First-principles data

PBE0-1/3+SOC predicts that orthorhombic ordered Cd₀.₅Hg₀.₅S₀.₇₅Se₀.₂₅ [Amm2, no. 38] has a calculated band gap of 2.16 eV.
r2SCAN gives triclinic MoNb₂Ta₂Ti₄ [P1̄, no. 2] an intraband plasma frequency of 3.88 eV, a root-mean-square Fermi velocity of 2.82 ×10⁵ m/s, a ρ0λ product of 10.0 ×10⁻¹⁶ Ω m², an ωp,min of 3.60 eV, a largest principal value of ωp of 4.31 eV and a best-axis ρλ of 8.21 ×10⁻¹⁶ Ω m².